DFT results

- GaZn2AgSe4 (space group No. 121): r2SCAN+rVV10 unit cell volume 374.7 Å³, number of formula units Z 2, volume per atom 23.42 Å³
- NbSb3O8 (space group No. 1): HSE06 unit cell volume (48 atoms) 640.8 Å³, volume per atom 13.35 Å³
- Na4Cl3F (space group No. 221): PBEsol unit cell volume (8 atoms) 160.9 Å³, volume per atom 20.11 Å³
- LaBr2 (lanthanum dibromide) (space group No. 164): r2SCAN+D4 unit cell volume 100.9 Å³, number of formula units Z 1, volume per atom 33.62 Å³